Simulation summary

Calculations on Ba4SbTe2I in I4/mmm with HSE06 yield a cell volume V (Z = 2) of 711.2 Å³ and a volume per atom of 44.45 Å³.

With MACE-MPA-0+D3(BJ) (machine-learned potential), we obtain for Li₄H₁₆PN₃C₄O₁₂ in P1 (remark: doubtful: it relaxed to a cell whose proportions differ from the given one's by over 8%) a unit-cell volume of 399.5 Å³, a number of atoms in the cell of 40 and a volume per atom of 9.989 Å³.

With HSE06, we obtain for AgLaSbF in P4/nmm a unit cell volume of 171.2 Å³, a number of formula units Z of 2 and a volume per atom of 21.40 Å³.

Calculations on GaFeLa₂O₆ in R3̄ with CHGNet 0.3.0 (machine-learned potential) (remark: not the ground state) yield a unit-cell volume (hexagonal axes, 30 atoms) of 370.1 Å³.

With vdW-DF3-opt2, we obtain for TlGeS₃ in P3̄1m a unit cell volume (Z = 2) of 232.8 Å³.

With Stillinger-Weber (force field), we obtain for Zn₂Cd₄S₃Se₃ in P3m1 a cell volume V (12 atoms) of 293.9 Å³.

Calculations on K₄Ga₂O₇ in P1̄ with r²SCAN yield a unit cell volume (26 atoms) of 411.6 Å³.

With r²SCAN, we obtain for Hf6CuTe2 in P-62m a cell volume V of 185.8 Å³ and a number of atoms in the cell of 9.

Calculations on Cu₂KBN₂ in I4/mmm with LDA yield a volume of the unit cell of 134.2 Å³ and a number of atoms in the cell of 12.

Calculations on InAgRb₂F₆ in I4/m with HSE06 yield a volume of the unit cell (Z = 2) of 362.6 Å³ and a volume per atom of 18.13 Å³.

With vdW-DF3-opt1, we obtain for Pt2Ag2Zn in I4/mmm a volume of the conventional unit cell (Z = 2) of 153.6 Å³ and a volume per atom of 15.36 Å³.

Calculations on TaHf₃Se₆Te₂ in P2/m with HSE06+D3(BJ) yield a unit cell volume of 285.7 Å³ and a number of formula units Z of 1.

With r²SCAN, we obtain for KAgPtF6 in F-43m a conventional cell volume of 519.5 Å³ and a number of formula units Z of 4.

Calculations on Cd₂K₂SSe₂ in C2/m with SevenNet-l3i5 (machine-learned potential) yield a unit cell volume (14 atoms) of 439.7 Å³ and a volume per atom of 31.40 Å³.

Calculations on 10H-ZnS in P6₃mc with Stillinger-Weber (force field) yield a cell volume (Z = 10) of 395.0 Å³.

Calculations on AlB2-type ZrB2 in P6/mmm with LDA yield a unit cell volume (Z = 1) of 29.67 Å³ and a volume per atom of 9.891 Å³.

Calculations on SnAg₃Sb in P2₁/m with PET-OMat-S (machine-learned potential) yield a conventional cell volume of 221.0 Å³ and a number of formula units Z of 2.

Calculations on Mn2As3 in R-3c with r²SCAN yield a unit cell volume (hexagonal axes, 30 atoms) of 529.2 Å³.

With PBEsol, we obtain for TaCs₂I₆ in Fm3̄m a unit cell volume of 1468 Å³ and a number of atoms in the cell of 36.

Calculations on Li19Ga8C48 in P-3m1 with r2SCAN+rVV10 yield a unit cell volume of 753.0 Å³ and a number of formula units Z of 1.

Calculations on PdLi in P6̄m2 with r²SCAN yield a unit cell volume (2 atoms) of 27.44 Å³.

With r²SCAN, we obtain for ZnInAsSe in R3m a unit-cell volume (hexagonal axes, 12 atoms) of 310.0 Å³ and a volume per atom of 25.83 Å³.

Calculations on Mo3Co3Cu in R3m with PBEsol yield a volume of the unit cell (hexagonal axes, Z = 3) of 268.6 Å³.

With r²SCAN, we obtain for α-KNO3 in Pnma a conventional cell volume of 310.6 Å³ and a number of formula units Z of 4.

With MACE-MPA-0 (machine-learned potential), we obtain for Pd₈BaP₂ in C2/m a cell volume V of 378.5 Å³ and a number of formula units Z of 2.

With PBEsol, we obtain for MgH₂MoO₅ in P1̄ a unit cell volume of 210.6 Å³ and a number of atoms in the cell of 18.

Calculations on Co₃La₂As₄ in P4̄m2 with r²SCAN yield a unit-cell volume (Z = 1) of 167.3 Å³.

With SG4, we obtain for Al₂ZnCu₄Hf in P4/mmm a conventional cell volume (Z = 1) of 110.0 Å³.

With r²SCAN, we obtain for Bi₂Li₃O₂F₅ in Cmc2₁ a cell volume of 601.4 Å³ and a number of atoms in the cell of 48.

Calculations on ordered In₀.₇₅Ga₀.₂₅Sb in P4̄3m with r2SCAN+rVV10 yield a conventional cell volume (8 atoms) of 264.3 Å³.

Calculations on Al₂MgTe₂Cl₂ in P3m1 with r2SCAN+rVV10 yield a cell volume V of 194.2 Å³, a number of atoms in the cell of 7 and a volume per atom of 27.74 Å³.

Calculations on SnTi₃N in Cmcm with SevenNet-0 (machine-learned potential) yield a unit-cell volume of 305.1 Å³ and a number of formula units Z of 4.